Computed values

compound & symmetry & method & result \\
\hline
cubic Au$_{3}$TiTe$_{4}$ & P$\bar{4}$3m, cubic & r2SCAN & plasma energy ħω_p 2.5 eV; rms Fermi velocity 0.31 ×10⁶ m/s; density of states at the Fermi level for both spins 0.72 per eV per atom; electron-phonon coupling strength 0.75; electron–phonon transport coupling constant λ$_{tr}$ 0.74; energy below which phonons contribute 50% of the transport coupling constant λ$_{tr}$ 5.4 meV \\
trigonal HfTi$_{2}$S$_{6}$ & P$\bar{3}$1m, trigonal & r2SCAN+rVV10 and r2SCAN & electron polaron coupling constant α 1.17; electron polaron binding energy E$_{p}$ 43 meV; electron effective mass including polaronic renormalisation 0.87 m0; ⟨ħω_LO⟩ 37 meV \\